Simulation summary

Mn5NbTa4 [P4/mmm]; r2SCAN; interband ε2 (3 eV) 29; interband ε2 (5 eV) 16
In3Au10Ca4 [Cmce]; r2SCAN; interband ε2 (3 eV) 6.2; interband ε2 (5 eV) 5.0
Zn3PtBa2 [Fmmm]; r2SCAN; interband ε2 (3 eV) 6.4; interband ε2 (5 eV) 3.1
Ca2AuZn3 [Fmmm]; r2SCAN; interband ε2 (0.5 eV) 66; interband ε2 (0.75 eV) 22; interband ε2 (1 eV) 13; interband ε2 (1.25 eV) 19; interband ε2 (1.5 eV) 16; interband ε2 (2 eV) 7.5
AgAuIn4 [P4/mmm]; r2SCAN; interband ε2 (3 eV) 5.5; interband ε2 (5 eV) 2.6
Ru2TaYb [P4/mmm]; r2SCAN; interband ε2 (3 eV) 18; interband ε2 (5 eV) 14
In5AgCa6 [P2/m]; r2SCAN; interband ε2 (3 eV) 7.8; interband ε2 (5 eV) 4.6
ZrPd2Ge [Cmcm]; r2SCAN; interband ε2 (0.5 eV) 34; interband ε2 (0.75 eV) 23; interband ε2 (1 eV) 18; interband ε2 (1.25 eV) 26; interband ε2 (1.5 eV) 26; interband ε2 (2 eV) 22
Sn3NiHf5 [P63/mcm]; r2SCAN; interband ε2 (0.5 eV) 65; interband ε2 (0.75 eV) 34; interband ε2 (1 eV) 30; interband ε2 (1.25 eV) 21; interband ε2 (1.5 eV) 16; interband ε2 (2 eV) 15
Cu3NiCa2 [P63/mmc]; r2SCAN; interband ε2 (3 eV) 7.9; interband ε2 (5 eV) 4.0
Al3Pd2MnTi3 [P-62m]; r2SCAN; interband ε2 (0.5 eV) 38; interband ε2 (0.75 eV) 32; interband ε2 (1 eV) 30; interband ε2 (1.25 eV) 32; interband ε2 (1.5 eV) 28; interband ε2 (2 eV) 27
Rh6NiCr [P4/mmm]; r2SCAN; interband ε2 (3 eV) 17; interband ε2 (5 eV) 4.8